DFT results

## Na2ZnGe2Se6 (space group I4/mcm), using the r2SCAN-rVV10 relaxed structure
B3LYP results
theoretical bandgap: 2.54 eV
lab value: Na2ZnGe2Se6 (tetragonal): band gap = 2.36 eV

## MgZr3Zn2NiAl2 (space group Amm2)
AM05 results
theoretical bandgap: 0.00 eV